crystal	symmetry	functional	result
SnF$_{2}$ (tin difluoride)	P4$_{1}$2$_{1}$2	SevenNet-0 (machine-learned potential)	unit cell volume (12 atoms) 231.6 Å³
Hf$_{2}$ZrGeO$_{8}$	Pm	MACE-MPA-0 (machine-learned potential)	unit cell volume 238.4 Å³; number of atoms in the cell 12